Simulation summary

Task: estimate the G0W0 with spin-orbit coupling result for Hg2AuKH2 in Immm, orthorhombic.
Answer: theoretical VBM–CBM gap 1.27 eV

Task: estimate the HSEsol result for NaCd2GaTe4 in I-4m2.
Answer: density ρ 5.28 g/cm^3 and decomposition energy ΔEd (compound minus competing phases) 159 meV atom⁻¹

Q: What does GGA-PBE give for Cu3ReHf4 in Im-3m, cubic?
A: The net magnetization is 0.00 μB/atom.

Q: What does HSE06 hybrid DFT give for HfPbCa2O6 in P2_1/c, monoclinic?
A: The theoretical VBM–CBM gap is 3.97 eV.